Ta2ReSbS6 (space group C2/m) by optB86b-vdW -> total spin moment 0.00 μB/formula unit
Fe3Pt3Pd2Ni4 (space group Pmm2) by GGA-PBE (remark: another spin order may be lower) -> total spin moment 13.75 μB/formula unit
Pb$_8$PtO$_8$ (space group P$\bar{4}$m2, #115) by r2SCAN+rVV10 -> total spin moment 0.00 μB/formula unit
Co6Ga5Ge (space group Cmmm) by r²SCAN -> total spin moment 0.00 μB/formula unit
Cd$_4$MnSe$_2$Te$_3$ (space group Imm2, #44) by BEEF-vdW (remark: not the ground state) -> total spin moment 5.0 μB/formula unit
tantalum pentabromide (space group C2/m, #12) by r2SCAN+rVV10 -> total spin moment 0.00 μB/formula unit
Ac$_4$Bi$_2$O$_3$ (space group P4$_2$/nnm, #134) by r2SCAN+rVV10 (remark: the magnetic order is undecided) -> total spin moment 0.65 μB/formula unit
La$_2$MnO$_6$ (space group C2/c, #15) by r2SCAN+U -> total spin moment 0.00 μB/formula unit
NaTlRhMo2O3(PO4)3 (space group Pmn21) by r2SCAN+U -> total spin moment 0.00 μB/formula unit
LiCrMo$_2$O$_8$ (space group P$\bar{1}$, #2) by r²SCAN (remark: other calculations of this phase find no net moment) -> total spin moment 2.99 μB/formula unit
Co2NiCu (space group P2/m) by GGA-PBEsol (remark: another spin order may be lower) -> total spin moment 3.68 μB/formula unit
La$_2$Se$_2$S (space group Pnma, #62) by HSE -> total spin moment 0.00 μB/formula unit
NaBVO$_4$ (space group I$\bar{4}$, #82) by HSE (remark: another spin order may be lower) -> total spin moment 1.00 μB/formula unit
potassium germanide (space group I4$_1$/acd, #142) by r²SCAN -> total spin moment 0.00 μB/formula unit
MgAl$_2$Te$_4$ (space group I$\bar{4}$, #82) by r²SCAN -> total spin moment 0.00 μB/formula unit
KBaNbS$_4$ (space group I$\bar{4}$, #82) by r2SCANh -> total spin moment 0.00 μB/formula unit
Be$_5$Sb$_2$Te$_4$ (space group I$\bar{4}$m2, #119) by r2SCAN+rVV10 -> total spin moment 0.00 μB/formula unit
Al3Si4Sb3 (space group P3) by r2SCAN+rVV10 -> total spin moment 0.00 μB/formula unit
MgCrF6 (space group R-3) by r2SCAN+U -> total spin moment 2.0 μB/formula unit
TiGaAl$_2$ (space group P4/mmm, #123) by r²SCAN -> total spin moment 0.00 μB/formula unit
Hf$_3$Zr$_2$MnGaSb$_2$ (space group Amm2, #38) by LDA (VWN) (remark: another spin order may be lower) -> total spin moment 3.21 μB/formula unit
KSr$_3$SnSb (space group Pmc2$_1$, #26) by r2SCAN+rVV10 -> total spin moment 0.00 μB/formula unit
Sr$_2$Ca$_2$Fe$_9$O$_{17}$ (space group C2, #5) by PBE+U (remark: another spin order may be lower) -> total spin moment 14.01 μB/formula unit
Sr6Ca7 (space group R-3m) by r²SCAN -> total spin moment 0.57 μB/formula unit
OsAl$_{15}$C$_8$ (space group P3m1, #156) by r²SCAN -> total spin moment 0.00 μB/formula unit
CaPtSiH (space group P4/nmm, #129) by r²SCAN -> total spin moment 0.00 μB/formula unit
Co$_2$CrGa (space group Fm$\bar{3}$m, #225) by GGA-PBE -> total spin moment 3.03 μB/formula unit
BaSr$_3$N$_2$Br$_2$ (space group R$\bar{3}$m, #166) by r²SCAN -> total spin moment 0.00 μB/formula unit
GdO$_2$ (space group Fm$\bar{3}$m, #225) by HISS (remark: another spin order may be lower) -> total spin moment 6.0 μB/formula unit
MnNiSi (space group P-62m) by r2SCAN+rVV10 (remark: the magnetic order is undecided) -> total spin moment 3.26 μB/formula unit
Ba$_5$SrMg$_2$Si$_4$O$_{16}$ (space group P2/c, #13) by r²SCAN -> total spin moment 0.00 μB/formula unit
Mn$_2$Pt (space group Cmcm, #63) by r²SCAN -> total spin moment 0.00 μB/formula unit